DFT results

In4As3Te (I-42m, No. 121), H_i / r²SCAN+rVV10 / net spin moment change of the simulation cell after inserting one hydrogen atom 0.00 Bohr magnetons